Simulation summary

r2SCAN+rVV10 run on C16H16Cl2GaNO3 in P-1 finished: electric field gradient (EFG) V_zz at nitrogen nuclei = -3.79 ×10²¹ V/m², EFG asymmetry parameter η at the N site = 0.95, N quadrupolar coupling constant C_Q (absolute value) = 1.87 MHz, position of the highest-frequency peak in the nitrogen NQR spectrum = 1.85 MHz, electric field gradient (EFG) V_zz at gallium nuclei = -14.2 ×10²¹ V/m², EFG asymmetry parameter η at the Ga site = 0.06
r2SCAN meta-GGA run on Cu2YSe3 in C2/m finished: electric field gradient (EFG) V_zz at yttrium nuclei = -1.06 ×10²¹ V/m², EFG asymmetry parameter η at the Y site = 1